DFT results

formula & space group & functional & volume of the conventional unit cell [Å³] & number of formula units Z \\
\hline
BaSr2Al2As4 & C2/m & r2SCAN+rVV10 & 524.7 & 2 \\